First-principles data

When As4 Fe4 K1 [Cmmm, orthorhombic] is calculated with r2SCAN+rVV10, the total spin moment per formula unit is 0.00 μB.